orthorhombic silver cadmium aluminum telluride (AgCdAlTe3) in C2221 / r2SCAN / total spin moment: 0.00 μB per formula unit
rhombohedral strontium mercury oxide (SrHgO2) in R-3m / r2SCAN+rVV10 / total spin moment: 0.00 μB per formula unit
tetragonal KSm3Cu8Si6As2 in P4/mmm / r2SCAN (remark: 4f moments left out) / total spin moment: 0.00 μB per formula unit
orthorhombic Co-Ni-Pt compound Co4NiPt4 in Cmcm / r2SCAN / total spin moment: 10.46 μB per formula unit
tetragonal Zr-Ni-Zn-Bi compound ZrNi2ZnBi2 in P-4m2 / r2SCAN / total spin moment: 0.00 μB per formula unit
trigonal thallium silver sulfide (TlAg3S2) in P-3m1 / PBE / total spin moment: 0.00 μB per formula unit
cubic Pu-Al compound PuAl3 in Pm-3m / PBEsol+SOC (remark: not the ground state) / total spin moment: 4.73 μB per formula unit
tetragonal Cr-Rh-Ir compound Cr3Rh4Ir in I4/mmm / r2SCAN / total spin moment: 0.00 μB per formula unit
hexagonal Pr5Si3O9N3 in P63/m / r2SCAN (remark: 4f moments left out) / total spin moment: 0.00 μB per formula unit
tetragonal erbium iridium boride (ErIr4B4) in P42/nmc / PBE (remark: 4f moments left out) / total spin moment: 0.00 μB per formula unit
La2BiNiO6 in P4/mmm / LDA+U (remark: another spin order may be lower) / total spin moment: 1.88 μB per formula unit
churchite-(Y) (YPO4·2H2O) / HSE06+D3 / total spin moment: 0.00 μB per formula unit
hexagonal gadolinium palladium antimonide (GdPdSb) in P63mc / r2SCAN / total spin moment: 0.00 μB per formula unit
trigonal niobium molybdenum rhenium telluride (Nb2MoReTe8) in P3m1 / r2SCAN (remark: another spin order may be lower) / total spin moment: 2.05 μB per formula unit
orthorhombic strontium nickel oxide (Sr6Ni3O11) in Immm / r2SCAN / total spin moment: 0.00 μB per formula unit
ZnBr2 in R-3m / r2SCAN+rVV10 / total spin moment: 0.00 μB per formula unit
orthorhombic aluminum oxide (Al2O3) in Pbcn / PBEsol / total spin moment: 0.00 μB per formula unit
hexagonal scandium carbide (ScC8) in P6/mmm / r2SCAN / total spin moment: 0.00 μB per formula unit
cubic potassium palladium chromium fluoride (KPdCrF6) in F-43m / r2SCAN+U+rVV10 / total spin moment: 5.00 μB per formula unit
orthorhombic Mn-Fe-Sn compound Mn2FeSn in Ama2 / PBEsol (remark: another spin order may be lower) / total spin moment: 5.27 μB per formula unit
cubic manganese silicide (Mn3Si) in Pm-3m / LAK / total spin moment: 10.90 μB per formula unit
Zr3AlSi5 in Cmcm / r2SCAN / total spin moment: 0.00 μB per formula unit
Cr2PdTe6 in P-31m / HSE12s (remark: other calculations of this phase find no net moment) / total spin moment: 5.15 μB per formula unit
tetragonal LuRh2B2C in I4/mmm / r2SCAN / total spin moment: 0.00 μB per formula unit